Within PBEsol, Cs2NiF5 (P4/mmm, No. 123) is found to have a unit-cell volume (8 atoms) of 163.0 Å³.
In2GaAlS6 (R3) was studied in PBE, where its cell volume V (hexagonal axes) equals 610.8 Å³, its number of atoms in the cell equals 30 and its volume per atom equals 20.36 Å³.
SrCdZn (P4/nmm) was studied in HSE06, where its cell volume equals 169.8 Å³, its number of atoms in the cell equals 6 and its volume per atom equals 28.30 Å³.
Ti6Al7 (R-3m, No. 166) was studied in r2SCAN, where its conventional cell volume (hexagonal axes) equals 626.3 Å³, its number of formula units Z equals 3 and its volume per atom equals 16.06 Å³.
Within PBE, nonacobalt octasulfide (Fm-3m, No. 225) is found to have a unit cell volume of 938.4 Å³ and a number of atoms in the cell of 68.
Ni2HfSi (Pmma, No. 51) was studied in PBEsol, where its conventional cell volume equals 105.9 Å³ and its number of formula units Z equals 2.
Within PBEsol, BST50 (Fm-3m, No. 225) is found to have a volume of the unit cell (40 atoms) of 490.2 Å³.
Within r2SCAN+rVV10, CLLB (P-3m1, No. 164) is found to have a unit cell volume of 354.4 Å³ and a number of formula units Z of 1.
RuSi2O6 (P2_1, No. 4) was studied in r2SCAN, where its cell volume V (Z = 8) equals 907.2 Å³ and its volume per atom equals 12.60 Å³.
MgGeSe2 (P4/mmm) was studied in r2SCAN+rVV10, where its volume of the conventional unit cell equals 84.57 Å³, its number of atoms in the cell equals 4 and its volume per atom equals 21.14 Å³.
In3P2Sb (I4/mmm, No. 139) was studied in MACE-MPA-0 (machine-learned potential), where its unit cell volume (12 atoms) equals 284.7 Å³.
Within PBEsol, L10 PdFe (P4/mmm, No. 123) is found to have a unit cell volume (2 atoms) of 26.36 Å³.